Simulation summary

1. amorphous B50N50 at 2.735 g/cm³: r²SCAN+rVV10 (remark: a learned potential made the glass) pressure 3.8 GPa
2. a-H30B29N21Si20 (density 1.978 g/cm³): r²SCAN+rVV10 (remark: a learned potential made the glass) pressure 1.3 GPa
3. a-Si74H26 (density 1.986 g/cm³): r²SCAN+rVV10 (remark: a learned potential made the glass) pressure 0.7 GPa
4. amorphous Si64C20H8N8 at 2.433 g/cm³: r²SCAN+rVV10 (remark: a learned potential made the glass) pressure -2.9 GPa